magnesium lanthanum germanide (Mg$_{4}$LaGe$_{3}$) (No. 123) | r2SCAN+SOC | unit cell volume: 175.8 Å³ | number of atoms in the cell: 8 | volume per atom: 21.97 Å³
Nb$_{5}$Sb$_{2}$Te$_{2}$ (No. 12) | r2SCAN+rVV10 | volume of the unit cell: 387.5 Å³ | number of atoms in the cell: 18 | volume per atom: 21.53 Å³
Bi$_{2}$Si$_{2}$O$_{7}$ (No. 12) | r²SCAN | unit-cell volume: 305.3 Å³ | number of formula units Z: 2 | volume per atom: 13.88 Å³
stannite Cu2MnSnS4 (I-42m) | r²SCAN | unit cell volume: 325.1 Å³ | number of formula units Z: 2
intermetallic La$_{3}$Pt$_{4}$Zn$_{4}$ (No. 71) | PBE | unit cell volume (22 atoms): 458.5 Å³
ZnCd$_{5}$Se$_{3}$Te$_{3}$ (No. 156) | r²SCAN | unit-cell volume: 370.7 Å³ | number of atoms in the cell: 12
C$_{2}$N$_{2}$Se (No. 63) | r2SCAN+D4 | unit cell volume: 404.8 Å³ | number of atoms in the cell: 20
intermetallic BaSr$_{2}$Au$_{6}$ (No. 191) | r²SCAN | unit-cell volume: 237.5 Å³ | number of atoms in the cell: 9 | volume per atom: 26.38 Å³
MoRuSi (P-62m) | PET-OMat-S (machine-learned potential) | conventional cell volume: 127.3 Å³ | number of atoms in the cell: 9 | volume per atom: 14.15 Å³
intermetallic MoPt$_{3}$ (No. 194) | GAM | conventional cell volume (8 atoms): 124.6 Å³
chromium vanadium fluoride (CrVF$_{6}$) (No. 148) | r2SCAN+U | unit cell volume (hexagonal axes): 288.0 Å³ | number of formula units Z: 3 | volume per atom: 12.00 Å³
SnO2 (P3221) | LDA | unit cell volume (9 atoms): 130.1 Å³